Mg2PdGa3 (#194) by DFT-r2SCAN => Pd quadrupolar coupling constant CQ (absolute value) 35.6 MHz, highest nuclear quadrupole resonance frequency of palladium 10.7 MHz, zz component of the Ga electric-field-gradient tensor in its principal axis system -3.71 ×10²¹ V/m², electric field gradient asymmetry η at the gallium nucleus 0.37, Ga quadrupolar coupling constant CQ (absolute value) 15.3 MHz, highest nuclear quadrupole resonance frequency of gallium 7.84 MHz
Ti2TaMo (#71) by DFT-r2SCAN => Ta quadrupolar coupling constant CQ (absolute value) 917 MHz, highest nuclear quadrupole resonance frequency of tantalum 197 MHz, zz component of the Mo electric-field-gradient tensor in its principal axis system 8.02 ×10²¹ V/m², electric field gradient asymmetry η at the molybdenum nucleus 0.05, Mo quadrupolar coupling constant CQ (absolute value) 4.27 MHz, highest nuclear quadrupole resonance frequency of molybdenum 1.28 MHz
Sc2Zn3Ga2 (#12) by DFT-r2SCAN => Ga quadrupolar coupling constant CQ (absolute value) 23.5 MHz, highest nuclear quadrupole resonance frequency of gallium 12.9 MHz
Rb2Cr3MoF12 (#12) by r2SCAN+U => Mo quadrupolar coupling constant CQ (absolute value) 4.43 MHz, highest nuclear quadrupole resonance frequency of molybdenum 1.23 MHz
ScTaFeRu (#99) by DFT-r2SCAN => Ru quadrupolar coupling constant CQ (absolute value) 15.0 MHz, highest nuclear quadrupole resonance frequency of ruthenium 4.49 MHz
Cs5Sb2I2 (#64) by r2SCAN+rVV10 => I quadrupolar coupling constant CQ (absolute value) 35.7 MHz, highest nuclear quadrupole resonance frequency of iodine 10.6 MHz
CsInF4 (#57) by DFT-r2SCAN => In quadrupolar coupling constant CQ (absolute value) 252 MHz, highest nuclear quadrupole resonance frequency of indium 42.0 MHz
NiZr2Se4 (#12) by DFT-r2SCAN => Zr quadrupolar coupling constant CQ (absolute value) 13.2 MHz, highest nuclear quadrupole resonance frequency of zirconium 3.90 MHz
TcSbO2F8 (#14) by r2SCAN+rVV10 => Sb quadrupolar coupling constant CQ (absolute value) 247 MHz, highest nuclear quadrupole resonance frequency of antimony 74.0 MHz
CaCrRuP2 (#119) by DFT-r2SCAN => Cr quadrupolar coupling constant CQ (absolute value) 6.60 MHz, highest nuclear quadrupole resonance frequency of chromium 3.30 MHz, zz component of the Ru electric-field-gradient tensor in its principal axis system 3.19 ×10²¹ V/m², electric field gradient asymmetry η at the ruthenium nucleus 0.00, Ru quadrupolar coupling constant CQ (absolute value) 35.5 MHz, highest nuclear quadrupole resonance frequency of ruthenium 10.7 MHz
CaPd4InSn2 (#166) by DFT-r2SCAN => In quadrupolar coupling constant CQ (absolute value) 73.7 MHz, highest nuclear quadrupole resonance frequency of indium 12.3 MHz, zz component of the Sn electric-field-gradient tensor in its principal axis system 6.65 ×10²¹ V/m², electric field gradient asymmetry η at the tin nucleus 0.00
CsNa2NbO4 (#121) by DFT-r2SCAN => Na quadrupolar coupling constant CQ (absolute value) 4.27 MHz, highest nuclear quadrupole resonance frequency of sodium 2.14 MHz, zz component of the Nb electric-field-gradient tensor in its principal axis system -3.03 ×10²¹ V/m², electric field gradient asymmetry η at the niobium nucleus 0.00, Nb quadrupolar coupling constant CQ (absolute value) 23.5 MHz, highest nuclear quadrupole resonance frequency of niobium 3.91 MHz
Zr3MnGa3Ge2 (P-62m) by DFT-r2SCAN => Mn quadrupolar coupling constant CQ (absolute value) 13.5 MHz, highest nuclear quadrupole resonance frequency of manganese 4.01 MHz, zz component of the Ga electric-field-gradient tensor in its principal axis system -9.41 ×10²¹ V/m², electric field gradient asymmetry η at the gallium nucleus 0.03, Ga quadrupolar coupling constant CQ (absolute value) 38.9 MHz, highest nuclear quadrupole resonance frequency of gallium 19.5 MHz
CrVWO6 (P-31c) by r2SCAN+U => V quadrupolar coupling constant CQ (absolute value) 9.59 MHz, highest nuclear quadrupole resonance frequency of vanadium 2.06 MHz, zz component of the W electric-field-gradient tensor in its principal axis system 6.32 ×10²¹ V/m², electric field gradient asymmetry η at the tungsten nucleus 0.00, zz component of the O electric-field-gradient tensor in its principal axis system -4.21 ×10²¹ V/m², electric field gradient asymmetry η at the oxygen nucleus 0.88
MgPd5As (#123) by DFT-r2SCAN => As quadrupolar coupling constant CQ (absolute value) 7.37 MHz, highest nuclear quadrupole resonance frequency of arsenic 3.69 MHz
La4BiNTe (#63) by r2SCAN+rVV10 => N quadrupolar coupling constant CQ (absolute value) 0.046 MHz, highest nuclear quadrupole resonance frequency of nitrogen 0.046 MHz, zz component of the Te electric-field-gradient tensor in its principal axis system -8.01 ×10²¹ V/m², electric field gradient asymmetry η at the tellurium nucleus 0.19
BaSrAg2Bi2 (#164) by r2SCAN+rVV10 => Bi quadrupolar coupling constant CQ (absolute value) 332 MHz, highest nuclear quadrupole resonance frequency of bismuth 55.4 MHz
Zn2MnCl6 (#15) by r2SCAN+U+rVV10 => Mn quadrupolar coupling constant CQ (absolute value) 9.95 MHz, highest nuclear quadrupole resonance frequency of manganese 2.78 MHz
LaNiCuP2 (#119) by DFT-r2SCAN => Ni quadrupolar coupling constant CQ (absolute value) 5.23 MHz, highest nuclear quadrupole resonance frequency of nickel 2.61 MHz, zz component of the Cu electric-field-gradient tensor in its principal axis system 0.99 ×10²¹ V/m², electric field gradient asymmetry η at the copper nucleus 0.00, Cu quadrupolar coupling constant CQ (absolute value) 5.28 MHz, highest nuclear quadrupole resonance frequency of copper 2.64 MHz
CrMn3N (#31) by DFT-r2SCAN => N quadrupolar coupling constant CQ (absolute value) 0.821 MHz, highest nuclear quadrupole resonance frequency of nitrogen 0.619 MHz
La4Ag3O4S4 (#121) by DFT-r2SCAN => S quadrupolar coupling constant CQ (absolute value) 9.76 MHz, highest nuclear quadrupole resonance frequency of sulfur 4.91 MHz